Stillinger-Weber (force field) gives 4H-ZnS (-0.8% (0001) biaxial strain) a minimum optical phonon frequency ω_min at the Γ point (imaginary modes negative) of 56.26 cm⁻¹.